According to r2SCAN+U, CoMnRuO6 (No. 102) has a net spin moment of 0.22 μB per atom.
At the r2SCAN+rVV10 level, C12H18Au2CuN6 (P21) shows a net spin moment of 0.00 μB per atom.
According to r²SCAN, Y3Rh2Si2 (Pbcm) has a net spin moment of 0.09 μB per atom.
At the r²SCAN level, PuTa2Ru3 (No. 164) (remark: the magnetic order is undecided) shows a net spin moment of 0.75 μB per atom.
At the r²SCAN level, Y3Cu (No. 123) shows a net spin moment of 0.00 μB per atom.
According to r2SCAN+rVV10, Sc2TiCo5B2 (No. 127) has a net spin moment of 0.02 μB per atom.
According to r²SCAN, V8Ga (No. 12) has a net spin moment of 0.00 μB per atom.
At the r²SCAN level, SrYNiO4 (I4mm) shows a net spin moment of 0.00 μB per atom.
At the r²SCAN level, EuRuIn5 (No. 123) shows a net spin moment of 0.00 μB per atom.
According to r²SCAN, La4YTi4N10 (C2/m) has a net spin moment of 0.00 μB per atom.
At the r²SCAN level, Sc3TiSb4 (Cmmm) shows a net spin moment of 0.00 μB per atom.
At the LDA level, Cu2AlGa3O8 (No. 166) shows a net spin moment of 0.14 μB per atom.
At the HSE06 level, LaCoNiAs2 (No. 22) shows a net spin moment of 0.38 μB per atom.
According to r²SCAN, NbFeB (No. 63) has a net spin moment of 0.73 μB per atom.
According to PBEsol+SOC, Mn3As (No. 182) (remark: not the ground state) has a net spin moment of 1.44 μB per atom.
At the PBEsol level, TaFe2Cu3 (No. 191) shows a net spin moment of 0.00 μB per atom.
According to r²SCAN, LiYAlB6 (No. 51) has a net spin moment of 0.00 μB per atom.
According to r²SCAN, LaNi3Cu (No. 74) has a net spin moment of 0.05 μB per atom.
At the r2SCAN+rVV10 level, CsCeTe2 (No. 166) shows a net spin moment of 0.00 μB per atom.
According to r2SCAN+D4, EuF2 (No. 225) has a net spin moment of 2.33 μB per atom.
According to r2SCAN+rVV10, NiCuAuSe (No. 25) has a net spin moment of 0.00 μB per atom.
According to PBEsol, BaEr2MnO5 (Immm) has a net spin moment of 1.07 μB per atom.
At the r2SCAN+rVV10 level, NaAlTe3 (No. 62) shows a net spin moment of 0.00 μB per atom.
According to r2SCAN+U, CsNp(PO4)2 (No. 147) has a net spin moment of 0.17 μB per atom.